Sc4Rh2PdIn [R-3m] was studied in r²SCAN, where its bulk resistivity times mean free path along the axis where the product is largest equals 14.6 ×10⁻¹⁶ Ω m².
Within WC, TiPtCu [P4/nmm] is found to have a calculated E_gap of 0.0 eV.
Within r2SCAN with HSE06 band edges, V_O in Zn₄P₆ON₁₂ [I4̄3m] (in equilibrium with the competing phases the host would decompose into) (remark: further charges may be stable) is found to have a defect formation energy ΔHD,q (q = +2, EF = EV) of -1.78 eV, a defect formation energy ΔHD,q (q = +1, EF = EV) of 0.16 eV and a defect formation energy ΔHD,q (q = 0, EF = EV) of 1.67 eV.
Within GGA-PBEsol, AgAuCl₆ [P312] (strained +1.12% in shear between [0001] and [11̄00]) is found to have a lowest Γ-point phonon frequency excluding acoustic modes (imaginary reported as negative) of 38.69 cm⁻¹.